SrMgZnIn2 (space group I-4m2) was studied in PBEsol, where its unit cell volume (Z = 2) equals 252.7 Å³.
LiCuTeBr6 (space group R3) was studied in r2SCAN+D4, where its volume of the conventional unit cell (hexagonal axes, 27 atoms) equals 767.1 Å³ and its volume per atom equals 28.41 Å³.
rock-salt YO was studied in r2SCAN, where its cell volume V (Z = 4) equals 110.3 Å³.
MgCN2 (space group R-3m) was studied in r2SCAN, where its unit-cell volume (hexagonal axes, Z = 3) equals 130.3 Å³ and its volume per atom equals 10.86 Å³.
Li4Si2SeS5 (space group P1) was studied in r2SCAN, where its unit cell volume equals 241.0 Å³ and its number of formula units Z equals 1.
PdGe (space group P213) was studied in rMS-RPBEl, where its unit-cell volume equals 124.7 Å³, its number of atoms in the cell equals 8 and its volume per atom equals 15.58 Å³.
Within HSE06, triclinic KRbI2BrCl (space group P1, No. 1) is found to have a unit cell volume of 519.9 Å³ and a number of formula units Z of 2.
monoclinic NbW4S10 (space group Cm, No. 8) was studied in r2SCAN+D3(BJ), where its unit-cell volume equals 542.3 Å³ and its number of atoms in the cell equals 30.
SrO2 (space group C2/c) was studied in rev-vdW-DF2, where its conventional cell volume equals 176.4 Å³, its number of atoms in the cell equals 12 and its volume per atom equals 14.70 Å³.
monoclinic K2MoO4 (space group C2/m, No. 12) was studied in r2SCAN, where its unit cell volume (28 atoms) equals 506.2 Å³ and its volume per atom equals 18.08 Å³.
ZnCr2O4 (space group Fd-3m) was studied in r2SCAN+U, where its unit-cell volume (56 atoms) equals 577.9 Å³ and its volume per atom equals 10.32 Å³.
Within r2SCAN+U+rVV10, NiCo2SnO6 (space group R-3) is found to have a volume of the conventional unit cell (hexagonal axes, Z = 6) of 582.6 Å³.
Ti5WCo4 (space group P4/mmm) was studied in PBEsol, where its cell volume equals 132.4 Å³ and its number of formula units Z equals 1.
La6PAs5 (space group C2/m) was studied in PBEsol, where its cell volume equals 676.8 Å³, its number of atoms in the cell equals 24 and its volume per atom equals 28.20 Å³.
Within r2SCAN, CaSe2O5 (space group C2/c) is found to have a unit cell volume of 510.7 Å³ and a number of atoms in the cell of 32.
rhombohedral Co4AlGe3 (space group R3, No. 146) was studied in r2SCAN, where its cell volume (hexagonal axes) equals 291.4 Å³ and its number of atoms in the cell equals 24.
FeNbMo2Se8 (space group Pmm2) was studied in r2SCAN+rVV10, where its unit cell volume (12 atoms) equals 248.6 Å³ and its volume per atom equals 20.72 Å³.
Within r2SCANh, rhombohedral KIO3 is found to have a volume of the unit cell (hexagonal axes, Z = 3) of 267.6 Å³.
cubic Ca2NdRuO6 (space group Fm-3m, No. 225) was studied in SOGGA11 (remark: doubtful), where its unit cell volume equals 549.4 Å³ and its number of formula units Z equals 4.
Within LDA, tetragonal K5Cd2As3 (space group I4/mmm, No. 139) is found to have a volume of the conventional unit cell of 557.8 Å³, a number of formula units Z of 2 and a volume per atom of 27.89 Å³.
Within MS-PBEl, orthorhombic CaIr2Ge2 (space group Fmmm, No. 69) is found to have a volume of the unit cell of 357.6 Å³, a number of formula units Z of 4 and a volume per atom of 17.88 Å³.
cubic Ti4Fe4CoIr3In4 (space group P-43m, No. 215) was studied in SevenNet-0 (machine-learned potential), where its conventional cell volume equals 240.8 Å³, its number of formula units Z equals 1 and its volume per atom equals 15.05 Å³.
orthorhombic LiAgCu (space group Imm2, No. 44) was studied in SevenNet-l3i5 (machine-learned potential), where its volume of the conventional unit cell (Z = 2) equals 88.16 Å³.
Within PET-OMat-S (machine-learned potential), 2H-GaAgO2 (space group P6_3/mmc, No. 194) is found to have a unit cell volume of 100.1 Å³, a number of formula units Z of 2 and a volume per atom of 12.51 Å³.